Calculated properties

According to r2SCAN, Fe4Al11 (No. 2) has an average Bader charge of Fe of -3.62 e and an average Bader charge of Al of 1.32 e.
According to r2SCAN, YSc2Au (No. 63) has an average Bader charge of Y of 1.12 e, an average Bader charge of Sc of 0.86 e and an average Bader charge of Au of -2.85 e.
According to r2SCAN, Y4Ru2Ag (No. 166) has an average Bader charge of Y of 1.44 e, an average Bader charge of Ru of -2.34 e and an average Bader charge of Ag of -1.10 e.
According to r2SCAN, NaSb(PO4)2 (C2/m) has an average Bader charge of Na of 0.92 e, an average Bader charge of Sb of 3.24 e, an average Bader charge of P of 3.87 e and an average Bader charge of O of -1.49 e.
According to r2SCAN, Hf3NiAl3Ge2 (P-62m) has an average Bader charge of Hf of 1.38 e, an average Bader charge of Ni of -3.31 e, an average Bader charge of Al of 1.28 e and an average Bader charge of Ge of -2.34 e.
At the r2SCAN level, ZrTi2Ni2Pd2As4 (No. 6) shows an average Bader charge of Zr of 1.70 e, an average Bader charge of Ti of 1.45 e, an average Bader charge of Ni of -0.19 e, an average Bader charge of Pd of -0.48 e and an average Bader charge of As of -0.82 e.
According to r2SCAN+rVV10, Pt3Au3Te8 (No. 166) has an average Bader charge of Pt of -0.39 e, an average Bader charge of Au of -0.30 e and an average Bader charge of Te of 0.26 e.
According to r2SCAN, Sc2SnC MAX phase has an average Bader charge of Sc of 1.65 e, an average Bader charge of Sn of -1.06 e and an average Bader charge of C of -2.24 e.
According to r2SCAN+rVV10, RuZnSb6 (No. 12) has an average Bader charge of Ru of -0.49 e, an average Bader charge of Zn of 0.22 e and an average Bader charge of Sb of 0.04 e.
According to r2SCAN+rVV10, Cr4SnTe8 (R-3m) has an average Bader charge of Cr of 0.97 e, an average Bader charge of Sn of 0.84 e and an average Bader charge of Te of -0.59 e.
At the r2SCAN level, FrBe2F5 (C2) shows an average Bader charge of Fr of 0.96 e, an average Bader charge of Be of 1.79 e and an average Bader charge of F of -0.91 e.
At the r2SCAN level, Hf2Pt9Bi (No. 123) shows an average Bader charge of Hf of 2.02 e, an average Bader charge of Pt of -0.55 e and an average Bader charge of Bi of 0.93 e.
According to r2SCAN, NdPdSb2 (No. 129) has an average Bader charge of Nd of 1.56 e, an average Bader charge of Pd of -0.60 e and an average Bader charge of Sb of -0.48 e.
At the r2SCAN+rVV10 level, InSn3Bi (No. 62) shows an average Bader charge of In of 0.18 e, an average Bader charge of Sn of 0.00 e and an average Bader charge of Bi of -0.19 e.
According to r2SCAN+rVV10, ordered Cs1.5K0.5ZnCl4 (No. 164) has an average Bader charge of Cs of 0.89 e, an average Bader charge of K of 0.84 e, an average Bader charge of Zn of 1.17 e and an average Bader charge of Cl of -0.73 e.
At the r2SCAN level, MgZn4Ga (No. 216) shows an average Bader charge of Mg of 1.56 e, an average Bader charge of Zn of -0.33 e and an average Bader charge of Ga of -0.24 e.
At the r2SCAN+U level, SrMnTi(PO4)3 (No. 9) shows an average Bader charge of Sr of 1.73 e, an average Bader charge of Mn of 1.99 e, an average Bader charge of Ti of 2.51 e, an average Bader charge of P of 3.90 e and an average Bader charge of O of -1.49 e.
According to r2SCAN, TaRuCu2 (No. 139) has an average Bader charge of Ta of 1.30 e, an average Bader charge of Ru of -0.84 e and an average Bader charge of Cu of -0.23 e.
According to r2SCAN, SrMgRh2Ge2 (No. 99) has an average Bader charge of Sr of 1.33 e, an average Bader charge of Mg of 1.30 e, an average Bader charge of Rh of -0.76 e and an average Bader charge of Ge of -0.56 e.
According to r2SCAN, La2IrPt3Ge4 (No. 115) has an average Bader charge of La of 1.64 e, an average Bader charge of Ir of -0.86 e, an average Bader charge of Pt of -1.17 e and an average Bader charge of Ge of 0.27 e.
According to r2SCAN, cuprous nitrate (No. 167) has an average Bader charge of Cu of 0.99 e, an average Bader charge of N of 0.83 e and an average Bader charge of O of -0.61 e.
According to r2SCAN, Sr2Pt3In5 (No. 36) has an average Bader charge of Sr of 1.36 e, an average Bader charge of Pt of -1.45 e and an average Bader charge of In of 0.32 e.
According to r2SCAN, Rb7Au5H2 (No. 71) has an average Bader charge of Rb of 0.73 e, an average Bader charge of Au of -0.88 e and an average Bader charge of H of -0.35 e.
According to r2SCAN+rVV10, Ca5Ag2N2 (No. 12) has an average Bader charge of Ca of 1.33 e, an average Bader charge of Ag of -1.31 e and an average Bader charge of N of -2.02 e.